GGA-PBEsol run on Hg4BeSe4Te (Imm2, #44) finished: volume of the conventional unit cell = 545.1 Å³, number of formula units Z = 2, volume per atom = 27.26 Å³
r2SCAN meta-GGA run on Ta2WB2 (P4/mbm, #127) finished: cell volume V (10 atoms) = 121.6 Å³
PET-OMat-S (machine-learned potential) run on Hg2Bi (Fd-3m, #227) finished: cell volume (24 atoms) = 652.7 Å³, volume per atom = 27.20 Å³
BEEF-vdW run on CrN (I4/mmm, #139) finished: unit cell volume (4 atoms) = 35.84 Å³